Calculated properties

We ran HSE on TiNb₂NiSi₄ (space group Pm, no. 6) and found that its unit-cell volume is 116.1 Å³ and its number of atoms in the cell is 8.

We ran PET-MAD-S 1.6 (machine-learned potential) on NbVB₄ (space group Immm, no. 71) and found that its cell volume V is 102.8 Å³ and its number of formula units Z is 2.

When Eu₂Co₃RuSi₄ (space group C222, no. 21) is calculated with GGA-PBEsol, the volume of the conventional unit cell is 306.6 Å³ and the number of formula units Z is 2.

We ran PET-OMAD-S (machine-learned potential) on ZrSiO₄ (space group Pmma, no. 51) and found that its cell volume (12 atoms) is 276.2 Å³ and its volume per atom is 23.02 Å³.

When TaNbIr₁₀ (space group C2/m, no. 12) is calculated with r²SCAN, the conventional cell volume is 351.8 Å³ and the number of formula units Z is 2.

When Al5NAs2Sb2 (space group Cm) is calculated with SevenNet-l3i5 (machine-learned potential), the volume of the unit cell (Z = 2) is 470.1 Å³.

When olivine-type NaSmGeO₄ is calculated with r²SCAN, the unit-cell volume (Z = 4) is 406.8 Å³.

We ran PET-MAD-S 1.6 (machine-learned potential) on BeCd2SSe2 (space group P3m1) and found that its conventional cell volume is 115.3 Å³, its number of formula units Z is 1 and its volume per atom is 19.22 Å³.

We ran HSE on orthorhombic LaScO₃ and found that its cell volume is 265.0 Å³ and its number of atoms in the cell is 20.

We ran r²SCAN on ordered Zr₂Ge₀.₁₂₅Si₀.₈₇₅ (space group I422, no. 97) and found that its volume of the conventional unit cell (48 atoms) is 935.0 Å³.

We ran r²SCAN on YCo₂Al₂B (space group P4/mmm, no. 123) and found that its unit cell volume is 84.60 Å³, its number of formula units Z is 1 and its volume per atom is 14.10 Å³.

We ran HSE06+D3(BJ) on C₁₆H₆N₄O₄ (space group P2₁, no. 4) and found that its unit cell volume is 653.7 Å³ and its number of atoms in the cell is 60.